First-principles data

tetragonal Au4Ti3Zr [P4mm, #99] was studied in r²SCAN, where its ω_p equals 3.68 eV, its root-mean-square Fermi velocity equals 4.19 ×10⁵ m/s, its ρλ equals 16.7 ×10⁻¹⁶ Ω m², its minimum plasma frequency equals 2.97 eV, its ω_p,max equals 3.98 eV and its product of resistivity and electron mean free path along the most favourable axis equals 14.2 ×10⁻¹⁶ Ω m².
cubic Ru2VTi [Fm-3m, #225] was studied in r²SCAN, where its ω_p equals 3.15 eV, its root-mean-square Fermi velocity equals 2.70 ×10⁵ m/s and its ρλ equals 15.0 ×10⁻¹⁶ Ω m².
Within r²SCAN, rhombohedral SnPu3Na3S8 [R-3m, #166] is found to have an ω_p of 0.79 eV, a root-mean-square Fermi velocity of 1.30 ×10⁵ m/s, a ρλ of 228 ×10⁻¹⁶ Ω m², a minimum plasma frequency of 0.30 eV, an ω_p,max of 0.94 eV and a product of resistivity and electron mean free path along the most favourable axis of 165 ×10⁻¹⁶ Ω m².
tetragonal Cu4Mg8Ca [I4/mmm, #139] was studied in r²SCAN, where its ω_p equals 5.26 eV, its root-mean-square Fermi velocity equals 6.94 ×10⁵ m/s, its ρλ equals 13.4 ×10⁻¹⁶ Ω m², its minimum plasma frequency equals 5.24 eV, its ω_p,max equals 5.28 eV and its product of resistivity and electron mean free path along the most favourable axis equals 13.0 ×10⁻¹⁶ Ω m².
tetragonal Al2Zn2Ba [I4/mmm, #139] was studied in r²SCAN, where its ω_p equals 5.26 eV, its root-mean-square Fermi velocity equals 7.70 ×10⁵ m/s, its ρλ equals 14.2 ×10⁻¹⁶ Ω m², its minimum plasma frequency equals 4.30 eV, its ω_p,max equals 5.68 eV and its product of resistivity and electron mean free path along the most favourable axis equals 12.2 ×10⁻¹⁶ Ω m².
tetragonal ZnPt2Mg [P4/mmm, #123] was studied in r²SCAN, where its ω_p equals 6.44 eV, its root-mean-square Fermi velocity equals 10.4 ×10⁵ m/s, its ρλ equals 13.0 ×10⁻¹⁶ Ω m², its minimum plasma frequency equals 5.89 eV, its ω_p,max equals 7.42 eV and its product of resistivity and electron mean free path along the most favourable axis equals 9.96 ×10⁻¹⁶ Ω m².
Within r²SCAN, tetragonal CuCoYSi2 [I-4m2, #119] is found to have an ω_p of 4.55 eV, a root-mean-square Fermi velocity of 6.22 ×10⁵ m/s, a ρλ of 16.4 ×10⁻¹⁶ Ω m², a minimum plasma frequency of 4.27 eV, an ω_p,max of 5.06 eV and a product of resistivity and electron mean free path along the most favourable axis of 13.3 ×10⁻¹⁶ Ω m².
La2Rh3IrSb4 [P-4m2] was studied in r²SCAN, where its ω_p equals 3.59 eV, its root-mean-square Fermi velocity equals 4.33 ×10⁵ m/s, its ρλ equals 17.8 ×10⁻¹⁶ Ω m², its minimum plasma frequency equals 2.73 eV, its ω_p,max equals 3.95 eV and its product of resistivity and electron mean free path along the most favourable axis equals 15.1 ×10⁻¹⁶ Ω m².